crystal & space group & theory & negative of the ratio of the real to the imaginary part of the permittivity at 555 nm & power reflection coefficient at 555 nm [%] & luminous transmittance in daylight (10 nm film) [%] & variation of reflectance R with polarisation at 555 nm [points] \\
\hline
CaCdSn & P-62m & r²SCAN & 0.14 & 61 & 15 & 7 \\